{"formula": "ScAl3N4", "sg": "R3m, No. 160", "case": "(11-20) biaxial strain, ε = -2.25%", "xc": "LDA", "computed band gap [eV]": 2.9}
{"formula": "Ag3TiF7", "sg": "R3m, No. 160", "case": "n-type carriers", "xc": "r2SCAN+SOC", "Seebeck coefficient at 600 K (doping 1e+18 per cm³) [μV/K]": -540, "Seebeck coefficient at 600 K (doping 1e+19 per cm³) [μV/K]": -343, "Seebeck coefficient at 600 K (doping 1e+20 per cm³) [μV/K]": -160, "Seebeck coefficient at 600 K (doping 1e+21 per cm³) [μV/K]": -41}
{"formula": "dicopper selenide (Cu2Se)", "sg": "P4_32_12, No. 96", "case": "(102) surface plane", "xc": "r2SCAN+rVV10", "surface ionization energy [eV]": 4.6}
{"formula": "Y3RuIn", "sg": "Pm-3m, No. 221", "xc": "the RPA on formation and cohesion (on r2SCAN's orbitals)", "remark": "from fcc In", "formation energy by the RPA [eV per atom]": -0.12}
{"formula": "ScRh2Sb", "sg": "P4/mmm, No. 123", "xc": "r2SCAN", "electrons per atom (filled shells, Sb 5p)": 3.3, "band centre from the Fermi level (filled shells, Sb 5p) [eV]": -4.82}
{"formula": "Mg2Cd2S3Te", "sg": "Cmmm, No. 65", "case": "neutral Te vacancy (V_Te), 32-atom cell, chemical potentials of the pure elements", "xc": "TPSS", "remark": "doubtful: it includes the strain energy of another functional's geometry", "defect formation energy [eV]": 1.0}
{"formula": "MgZnPbTiO6", "sg": "R3, No. 146", "xc": "PET-OMat-S (machine-learned potential)", "lowest optical phonon at the zone centre (negative if imaginary) [cm⁻¹]": 90.93}
{"formula": "SrSi7P10", "sg": "P1, No. 1", "case": "Si-on-P antisite defect (Si_P), at (0.92, 0.64, 0.16), Wyckoff 1a", "xc": "r2SCAN with HSE06 band edges", "zero phonon line (hole capture at charge -1) [eV]": 0.81, "relaxation energy (hole capture at charge -1) [eV]": 0.33, "mean phonon energy (hole capture at charge -1) [meV]": 25, "classical barrier to nonradiative capture (hole capture at charge -1) [eV]": 0.17, "emission peak if radiative (hole capture at charge -1) [eV]": 0.48, "emission width at 300 K (hole capture at charge -1) [eV]": 0.32}